Q: What does HSE06 give for CsLiGa2S2Br4 (space group P1)?
A: The unit cell volume is 313.3 Å³, the number of formula units Z is 1 and the volume per atom is 31.33 Å³.

Q: What does r²SCAN+rVV10 give for Mo₂TiZrO₁₀ (space group #2)?
A: The unit cell volume is 351.7 Å³ and the number of formula units Z is 2.

Task: estimate the r2SCAN result for CdLuRbF₆ (space group #174).
Answer: unit cell volume 119.9 Å³ and number of atoms in the cell 9

Task: estimate the r²SCAN+rVV10 result for Sn₂TlBr₆ (space group #12).
Answer: cell volume V (Z = 2) 639.2 Å³

Task: estimate the r²SCAN+rVV10 result for LaCsS₂ (space group #160).
Answer: unit cell volume (hexagonal axes) 388.0 Å³, number of atoms in the cell 12 and volume per atom 32.33 Å³

Q: What does r2SCAN give for RuW₃ (space group #225)?
A: The cell volume (Z = 4) is 247.5 Å³.

Task: estimate the r²SCAN+rVV10 result for rutile-type zirconia (space group #136).
Answer: cell volume 76.74 Å³, number of formula units Z 2 and volume per atom 12.79 Å³

Q: What does PBEsol give for PtCu3 (space group Pm-3m)?
A: The conventional cell volume is 49.13 Å³ and the number of atoms in the cell is 4.

Task: estimate the PBEsol result for Hg₂GaK (space group #216) (remark: doubtful).
Answer: cell volume (16 atoms) 394.8 Å³

Task: estimate the r²SCAN+rVV10 result for c-indium oxide.
Answer: volume of the unit cell (Z = 16) 1039 Å³

Task: estimate the MACE-MPA-0 (machine-learned potential) result for Ge₆STe₅ (space group #164).
Answer: unit-cell volume 310.3 Å³ and number of atoms in the cell 12

Q: What does LDA give for AlB₂N₂P (space group #8)?
A: The volume of the conventional unit cell is 154.5 Å³ and the number of atoms in the cell is 12.

Task: estimate the PET-OMat-S (machine-learned potential) result for InCuPt₂ (space group #123).
Answer: conventional cell volume 63.33 Å³ and number of atoms in the cell 4

Task: estimate the HSE06 result for V₂Nb (space group #141).
Answer: cell volume V (12 atoms) 178.0 Å³

Q: What does r2SCAN give for Cu₂Y₂Si (space group #15)?
A: The unit cell volume (Z = 4) is 377.4 Å³.

Task: estimate the r2SCAN result for CuPd₁₄Te (space group #38).
Answer: cell volume 484.5 Å³, number of formula units Z 2 and volume per atom 15.14 Å³